Calculated properties

| compound | symmetry | case | functional | remark | result |
|---|---|---|---|---|---|
| PtSr3Ba | #107 | - | r2SCAN+rVV10 | - | nearest neighbours (Sr–Pt) 2.96 Å; nearest neighbours (Ba–Pt) 3.02 Å |
| LiTaPtZn | F-43m | - | GGA-PBEsol | - | lowest optical phonon at the zone centre (negative if imaginary) 162.9 cm⁻¹; birefringence (extraordinary less ordinary index) 0.000 |
| HfMgO3 | #62 | - | r²SCAN | - | elastic constant (C11) 355 GPa; elastic constant (C12) 102 GPa; elastic constant (C13) 116 GPa; elastic constant (C22) 327 GPa; elastic constant (C23) 101 GPa; elastic constant (C33) 306 GPa |
| RuFeMn6 | #65 | - | r²SCAN | - | mean Bader basin volume (Mn) 12.7 Å³; mean Bader basin volume (Fe) 14.2 Å³; mean Bader basin volume (Ru) 18.6 Å³ |
| amorphous silicon-nitrogen-oxygen (40 at.% Si, 40 at.% N and 20 at.% O) | - | bismuth-for-silicon substitution (Bi_Si), avg. over sites | HSE | this method missed its lab check in oxides; a learned potential made the glass | vertical level above valence band (charge +1 to 0) 3.22 eV; vertical level below conduction band (charge +1 to 0) 1.43 eV; vertical level above valence band (charge 0 to -1) 2.42 eV; vertical level below conduction band (charge 0 to -1) 2.25 eV; vertical level above valence band (charge -2 to -1) 2.62 eV; vertical level below conduction band (charge -2 to -1) 2.07 eV |
| LaRh2Ge2 | I4/mmm | - | r²SCAN | - | field gradient Vzz (Ge) 6.04 ×10²¹ V/m²; field gradient's asymmetry (Ge) 0.00; quadrupole coupling size (Ge) 28.6 MHz; highest NQR line (Ge) 4.77 MHz |
| Zr2Au4Se3S3 | #8 | - | PBEsol0+SOC | - | volume 24.8 Å³ per atom |
| CdSnN2 | R-3m | - | r2SCAN+rVV10 | - | formation energy 0.21 eV per atom |
| Ni6CaGe4 | #187 | - | r²SCAN | - | permittivity at 633 nm (ε1) -2.0; permittivity at 633 nm (ε2) 21 |
| La4Ba3O9 | #146 | - | r²SCAN | - | density 5.83 g/cm³; energy above competing phases 55 meV/atom; cohesive energy 6.26 eV/atom |
| Ni(001) in contact with Ti-terminated Ti2AlC(0001) | - | - | r2SCAN+rVV10 | this method failed its lab check | work of separation 5.33 J/m²; work of adhesion (at most twice the metal's surface energy) 5.33 J/m²; contact angle 34 degrees |
| YSF | #166 | 300 K | r²SCAN | - | lattice thermal conductivity (a) 6.4 W/(m K); lattice thermal conductivity (b) 6.4 W/(m K); lattice thermal conductivity (c) 5.4 W/(m K) |
| Na2Cu2Si4O11 | P-1 | - | r2SCAN+U | - | mean Bader basin volume (Na) 8.9 Å³; mean Bader basin volume (Cu) 11.1 Å³; mean Bader basin volume (Si) 2.8 Å³; mean Bader basin volume (O) 16.6 Å³ |
| BiAlCd2O6 | #146 | in the unit cell of Cd2GaBiO6 | GW (G₀W₀@r2SCAN) | - | calculated smallest direct gap 1.583 eV |
| Ga3AlCo4Y2 | #38 | - | HSE | - | density of states within about 0.2 eV of the Fermi level 0.368 states/eV per atom |
| ZrY2Te4 | #12 | - | r2SCAN+rVV10 | - | elastic constant (C11) 118 GPa; elastic constant (C12) 41.4 GPa; elastic constant (C13) 17.9 GPa; elastic constant (C22) 80.1 GPa; elastic constant (C23) 25.1 GPa; elastic constant (C33) 98.7 GPa |
| RuNiSrO6 | #5 | - | r2SCAN+U | - | electron mass (along b) 2.5 m_e; electron mass (at 8° from the normal to the bc plane) 7.8 m_e; electron mass (at 8° from c) 35 m_e |
| InSb(110)/rhombohedral BaTiO3(11-20) | - | - | r2SCAN+rVV10 | - | work of separation 0.603 J/m²; shortest distance across 2.13 Å; interface dipole 0.717 eV |
| NpCuBiO6 | #9 | - | r2SCAN+U | - | mean Bader charge (Bi) 2.11 e; mean Bader charge (Cu) 1.24 e; mean Bader charge (Np) 2.91 e; mean Bader charge (O) -1.04 e |
| BaNi2SbAs | I4mm | - | r²SCAN | - | calculated band gap with spin-orbit coupling 0.00 eV |
| Ru5Ti4Ge | #123 | - | r²SCAN | - | states at the Fermi level 0.16 per eV per atom |
| Au2FeSc3 | #123 | - | r²SCAN | - | electrons per atom (filled shells, Sc 3d) 1.9; band centre from the Fermi level (filled shells, Sc 3d) -1.98 eV; electrons per atom (filled shells, Fe 3d) 6.8; band centre from the Fermi level (filled shells, Fe 3d) -1.91 eV; electrons per atom (filled shells, Au 5d) 9.6; band centre from the Fermi level (filled shells, Au 5d) -5.24 eV |
| FeOF | #62 | 300 K | r2SCAN+U | - | median speed (heat carriers along the best direction) 2.7 km/s; median lifetime (heat carriers along the best direction) 4.1 ps |
| Zn2AuZr | #63 | - | r²SCAN | - | volume 16.9 Å³ per atom |